Simulation summary

crystal	space group	theory	remark	long-wavelength LO phonon frequency ω_LO [1/cm]
YAG (Y3Al5O12)	Ia-3d	DFT-HSE06	the highest of several	861